Simulation summary

Q: What does r2SCAN+SOC give for hexagonal Mg4IrPtIn2 (space group P-6m2)?
A: The volume is 19.4 Å³/atom.

Q: What does r2SCAN+U and HSE06 give for triclinic Ca3Mg2Fe(CO3)6 (space group P-1)?
A: The static permittivity is 7.7.

Task: estimate the r2SCAN result for amorphous Fe65Si35 (remark: a learned potential made the glass).
Answer: density 6.52 g/cm³

Task: estimate the r2SCAN+U result for monoclinic LiCaPuF8 (space group C2).
Answer: other spins edge below the valence band top 0.34 eV and other spins edge above the conduction band bottom 0.98 eV

Q: What does r2SCAN give for monoclinic Cu2PdTe2Se (space group C2/m)?
A: The states at the Fermi level per eV per atom of its element (Cu 3d) is 0.17, the states at the Fermi level per eV per atom of its element (Pd 4d) is 0.21, the states at the Fermi level per eV per atom of its element (Te 5s) is 0.009, the states at the Fermi level per eV per atom of its element (Te 5p) is 0.36 and the states at the Fermi level per eV per atom of its element (Se 4p) is 0.33.

Q: What does WC give for rhombohedral Na2SnTeO6 (space group R-3)?
A: The theoretical band gap is 1.39 eV.

Q: What does r2SCAN give for orthorhombic NiPt2Zn (space group Cmmm)?
A: The reflectance (450 nm) is 60 %, the reflectance (550 nm) is 60 %, the reflectance (633 nm) is 61 % and the reflectance (650 nm) is 62 %.

Task: estimate the r2SCAN result for FrCmO2 (space group P63/mmc).
Answer: energy above hull 0.0 meV/atom, density 10.15 g/cm³, net moment 0.00 μB per formula unit and formation energy with spin-orbit coupling -2.583 eV/atom

Task: estimate the r2SCAN result for orthorhombic Nb5Al (space group Cmmm) (remark: metallic, and in good metals electrons carry most of the heat).
Answer: bulk over shear modulus 3.26, longitudinal sound speed 5.52 km/s, transverse sound speed 2.58 km/s, mean sound speed 2.90 km/s, Debye temperature 332 K and minimum lattice thermal conductivity 0.88 W/(m K)

Task: estimate the r2SCAN result for Ag3Sb (space group Pmmn) (remark: metallic, and in good metals electrons carry most of the heat).
Answer: bulk over shear modulus 4.37, longitudinal sound speed 3.39 km/s, transverse sound speed 1.42 km/s, mean sound speed 1.61 km/s, Debye temperature 178 K and minimum lattice thermal conductivity 0.48 W/(m K)

Q: What does r2SCAN give for LaYbO3 perovskite?
A: The mean electron mass is 25.00 m_e.

Task: estimate the r2SCAN result for cubic Nb6Co16Si7 (space group Fm-3m).
Answer: theoretical band gap 0.00 eV

Q: What does r2SCAN+rVV10 with HSE06 band edges give for the point defect Sn_In in orthorhombic BiInS3 (space group Pnma) (at the defect's most favorable μ limit)?
A: The formation energy with Fermi level at valence band top (charge +1) is -1.44 eV and the formation energy with Fermi level at valence band top (charge -1) is 2.50 eV.

Q: What does HSE06 give for monoclinic HfV2O6 (space group C2/m)?
A: The free path beyond which half of the heat is carried at 300 K by the Boltzmann equation in HSE06 is 36.8 nm and the share of the heat-carrying phonons' scattering that is by four-phonon collisions at 300 K by the Boltzmann equation in HSE06 is 8.3 %.

Q: What does r2SCAN give for the (001) face of triclinic ZnGa2TeS3 (space group P1) (terminated by a half-occupied layer of Ga, with 2 S beneath, from the bulk band edges)?
A: The surface ionization energy is 6.55 eV.

Task: estimate the r2SCAN result for tetragonal HfZr2Ru5Si2 (space group P4/mbm) (remark: metallic, and in good metals electrons carry most of the heat).
Answer: bulk over shear modulus 1.84, longitudinal sound speed 6.21 km/s, transverse sound speed 3.48 km/s, mean sound speed 3.88 km/s, Debye temperature 461 K and minimum lattice thermal conductivity 1.2 W/(m K)